Computed values

Task: estimate the r²SCAN result for SrMgSn2 in P4/mmm.
Answer: energy above hull 166 meV/atom, cohesive energy 2.88 eV/atom, states at Fermi level 0.38 per eV per atom, unenhanced Sommerfeld coefficient 3.56 mJ/(mol K²), density 5.26 g/cm³ and formation energy with spin-orbit coupling -0.378 eV/atom

Q: What does PBEsol+DMFT give for NbZrSiC in P63mc, #186?
A: The electronic heat capacity coefficient γ is 5.212 mJ/(mol K²).

Q: What does r2SCAN+U give for Cr2AlGaO6 in R3, #146?
A: The isochoric heat capacity (50 K) is 8 J/(mol K), the isochoric heat capacity (100 K) is 43 J/(mol K), the isochoric heat capacity (200 K) is 123 J/(mol K), the isochoric heat capacity (298 K) is 173 J/(mol K), the isochoric heat capacity (600 K) is 226 J/(mol K) and the isochoric heat capacity (1000 K) is 240 J/(mol K).

Q: What does r²SCAN give for NiRhSn in P4/nmm?
A: The energy above hull is 128 meV/atom, the cohesive energy is 4.65 eV/atom, the states at Fermi level is 0.75 per eV per atom, the unenhanced Sommerfeld coefficient is 5.34 mJ/(mol K²), the density is 10.15 g/cm³ and the formation energy with spin-orbit coupling is -0.195 eV/atom.

Task: estimate the r²SCAN result for CuVP2O8 in P21/m, #11.
Answer: isochoric heat capacity (50 K) 23 J/(mol K), isochoric heat capacity (100 K) 71 J/(mol K), isochoric heat capacity (200 K) 146 J/(mol K), isochoric heat capacity (298 K) 193 J/(mol K), isochoric heat capacity (600 K) 259 J/(mol K) and isochoric heat capacity (1000 K) 283 J/(mol K)

Task: estimate the a learned potential, harmonic, at constant volume, without any electrons' part, on a structure that the potential relaxed and DFT didn't result for WVKO6 in Cc, #9.
Answer: harmonic heat capacity at 298 K by a learned potential 167.4 J/(mol K)

Task: estimate the r²SCAN result for Ti6C5 in C2/m, #12.
Answer: vibrational entropy (50 K) 2 J/(mol K), vibrational entropy (100 K) 18 J/(mol K), vibrational entropy (200 K) 79 J/(mol K), vibrational entropy (298 K) 145 J/(mol K), vibrational entropy (600 K) 302 J/(mol K) and vibrational entropy (1000 K) 434 J/(mol K)

Q: What does PBEsol+DMFT give for ZnNiGe in Imma, #74?
A: The electronic heat capacity coefficient γ is 4.026 mJ/(mol K²).

Q: What does r²SCAN give for MgPt2Ag in P4/mmm?
A: The energy above hull is 54 meV/atom, the cohesive energy is 4.47 eV/atom, the states at Fermi level is 0.38 per eV per atom, the unenhanced Sommerfeld coefficient is 3.60 mJ/(mol K²), the density is 13.75 g/cm³ and the formation energy with spin-orbit coupling is -0.456 eV/atom.

Task: estimate the r²SCAN result for GaZnMn4N2 in P-6m2, #187.
Answer: energy above hull 31 meV/atom, cohesive energy 3.75 eV/atom, states at Fermi level 0.46 per eV per atom, unenhanced Sommerfeld coefficient 8.64 mJ/(mol K²) and density 6.69 g/cm³

Task: estimate the PET-OMat, harmonic, on a structure that the potential relaxed and DFT didn't result for NbGd2O5 in C2/m, #12.
Answer: ratio of the lowest phonon gap's upper edge to its lower (1 if there is no gap) by a learned potential 1.03, zero-point energy by a learned potential 56.7 meV per atom and vibrational entropy at 298 K by a learned potential 177.6 J/(mol K)

Q: What does r2SCAN+rVV10 give for SnZnAs2 in R3m, #160?
A: The isochoric heat capacity (50 K) is 34.4 J/(mol K), the isochoric heat capacity (100 K) is 66.0 J/(mol K), the isochoric heat capacity (200 K) is 88.4 J/(mol K), the isochoric heat capacity (298 K) is 94.4 J/(mol K), the isochoric heat capacity (600 K) is 98.4 J/(mol K) and the isochoric heat capacity (1000 K) is 99.2 J/(mol K).
Experimentally, SnZnAs2 (I-42d) has a heat capacity of 96.4 J/(mol K).

Q: What does PBEsol+DMFT give for α-VSr2O4 (ε_biax = +2.4% in the (100) plane, all other strains zero)?
A: The electronic heat capacity coefficient γ is 35.434 mJ/(mol K²).

Task: estimate the PBEsol+DMFT result for TiZrSe4 in P2/m, #10 (biaxial ε∥ = -3%, (100) plane).
Answer: electronic heat capacity coefficient γ 2.568 mJ/(mol K²)

Task: estimate the r²SCAN result for Ga5IrCo4 in P4/mmm, #123.
Answer: energy above hull 26 meV/atom, cohesive energy 4.26 eV/atom, states at Fermi level 0.28 per eV per atom, unenhanced Sommerfeld coefficient 6.5 mJ/(mol K²), density 10.64 g/cm³ and formation energy with spin-orbit coupling -0.232 eV/atom

Q: What does r²SCAN give for TiFe4Si3 in P4/mmm?
A: The vibrational entropy (50 K) is 2.4 J/(mol K), the vibrational entropy (100 K) is 20.0 J/(mol K), the vibrational entropy (200 K) is 85.6 J/(mol K), the vibrational entropy (298 K) is 145.6 J/(mol K), the vibrational entropy (600 K) is 272.0 J/(mol K) and the vibrational entropy (1000 K) is 370.4 J/(mol K).

Q: What does r2SCAN+rVV10 give for amorphous Al15.4Si15.4Ca7.7O61.5 (remark: a learned potential made the glass)?
A: The vibrational entropy at 300 K is 1.83 k_B per atom and the zero-point energy is 92.1 meV/atom.

Q: What does r²SCAN give for Ca3Ga5 in Cmcm?
A: The vibrational entropy (50 K) is 26.4 J/(mol K), the vibrational entropy (100 K) is 97.6 J/(mol K), the vibrational entropy (200 K) is 210.4 J/(mol K), the vibrational entropy (298 K) is 285.6 J/(mol K), the vibrational entropy (600 K) is 421.6 J/(mol K) and the vibrational entropy (1000 K) is 522.4 J/(mol K).

Q: What does r²SCAN give for amorphous WPdCo (atomic ratio W:Pd:Co = 70:18:12) (remark: a learned potential made the glass; some cells are partly ordered)?
A: The vibrational entropy at 300 K is 4.50 k_B per atom and the zero-point energy is 26.7 meV/atom.

Q: What does r²SCAN give for Y2MoCrSi2C in Cm?
A: The energy above hull is 23 meV/atom, the cohesive energy is 5.51 eV/atom, the states at Fermi level is 0.32 per eV per atom, the unenhanced Sommerfeld coefficient is 5.25 mJ/(mol K²) and the density is 5.54 g/cm³.

Task: estimate the r²SCAN result for Al5Mn2Ti in I4/mmm, #139.
Answer: energy above hull 0.0 meV/atom, cohesive energy 4.03 eV/atom, states at Fermi level 0.28 per eV per atom, unenhanced Sommerfeld coefficient 5.20 mJ/(mol K²) and density 4.18 g/cm³

Task: estimate the PBEsol+DMFT result for AgV8 in I4/mmm, #139.
Answer: electronic heat capacity coefficient γ 31.599 mJ/(mol K²)

Q: What does r²SCAN give for Rh2Ti2La in I4/mmm, #139?
A: The energy above hull is 40 meV/atom, the cohesive energy is 5.52 eV/atom, the states at Fermi level is 0.93 per eV per atom, the unenhanced Sommerfeld coefficient is 10.90 mJ/(mol K²) and the density is 7.34 g/cm³.

Task: estimate the r2SCAN, harmonic result for PbAl2O(BO3)2 in R32.
Answer: ratio of the lowest phonon gap's upper edge to its lower (1 if there is no gap) by r2SCAN 1.1, zero-point energy by r2SCAN 97.9 meV per atom and vibrational entropy at 298 K by r2SCAN 216 J/(mol K)